DFT results

## InTm2 [#194]
DFT (r2SCAN) results
width of hyperbolic range: 0.00 eV
mean interband ε2 from 800 to 2500 nm: 25

## Ga5In3 [#123]
DFT (r2SCAN) results
width of hyperbolic range: 0.00 eV
mean interband ε2 from 800 to 2500 nm: 89

## orthorhombic Re2U
DFT (r2SCAN) results
width of hyperbolic range: 0.00 eV
mean interband ε2 from 800 to 2500 nm: 76

## Ba5Se4Br [Immm]
r²SCAN+rVV10 results
width of hyperbolic range: 0.00 eV
mean interband ε2 from 800 to 2500 nm: 0.16

## NiMg5Nd [#63]
DFT (r2SCAN) results
width of hyperbolic range: 0.00 eV
mean interband ε2 from 800 to 2500 nm: 57

## In2Pt4YLa [#187]
DFT (r2SCAN) results
width of hyperbolic range: 0.00 eV
mean interband ε2 from 800 to 2500 nm: 36

## Pt2MgCaSi2 [#164]
DFT (r2SCAN) results
width of hyperbolic range: 0.73 eV
mean interband ε2 from 800 to 2500 nm: 18

## In6IrMg2Sc2 [#123]
DFT (r2SCAN) results
width of hyperbolic range: 0.00 eV
mean interband ε2 from 800 to 2500 nm: 39

## In2Cu9Ca [#166]
DFT (r2SCAN) results
width of hyperbolic range: 0.00 eV
mean interband ε2 from 800 to 2500 nm: 62

## In5Ho3 [#63]
DFT (r2SCAN) results
width of hyperbolic range: 0.00 eV
mean interband ε2 from 800 to 2500 nm: 40

## YPd4In8 [I4/mmm]
DFT (r2SCAN) results
width of hyperbolic range: 0.00 eV
mean interband ε2 from 800 to 2500 nm: 37

## RhLa2CaBa [#123]
DFT (r2SCAN) results
width of hyperbolic range: 0.00 eV
mean interband ε2 from 800 to 2500 nm: 29

## Ti6PtAs2 [P-62m]
DFT (r2SCAN) results
width of hyperbolic range: 0.00 eV
mean interband ε2 from 800 to 2500 nm: 41

## Sn3ZnPd4La2 [#115]
DFT (r2SCAN) results
width of hyperbolic range: 0.00 eV
mean interband ε2 from 800 to 2500 nm: 29

## Al2ZnPd4La [#166]
DFT (r2SCAN) results
width of hyperbolic range: 0.00 eV
mean interband ε2 from 800 to 2500 nm: 48

## RhHf3C [#63]
DFT (r2SCAN) results
width of hyperbolic range: 0.00 eV
mean interband ε2 from 800 to 2500 nm: 37

## Sn3Ag4MgSr2 [#115]
DFT (r2SCAN) results
width of hyperbolic range: 0.00 eV
mean interband ε2 from 800 to 2500 nm: 28

## YRh2PdGa4 [R-3m]
DFT (r2SCAN) results
width of hyperbolic range: 0.00 eV
mean interband ε2 from 800 to 2500 nm: 41

## Ga3Pd4YSr2 [#115]
DFT (r2SCAN) results
width of hyperbolic range: 0.00 eV
mean interband ε2 from 800 to 2500 nm: 36

## Zn2Pt4La3 [#12]
DFT (r2SCAN) results
width of hyperbolic range: 0.00 eV
mean interband ε2 from 800 to 2500 nm: 35

## ZrCoRuSi2 [I-4m2]
DFT (r2SCAN) results
width of hyperbolic range: 0.00 eV
mean interband ε2 from 800 to 2500 nm: 27

## In4GaBi [Immm]
DFT (r2SCAN) results
width of hyperbolic range: 0.00 eV
mean interband ε2 from 800 to 2500 nm: 92

## SrPd3In2 [P6/mmm]
DFT (r2SCAN) results
width of hyperbolic range: 0.00 eV
mean interband ε2 from 800 to 2500 nm: 28

## Sn2PdRhSr [#129]
DFT (r2SCAN) results
width of hyperbolic range: 0.00 eV
mean interband ε2 from 800 to 2500 nm: 38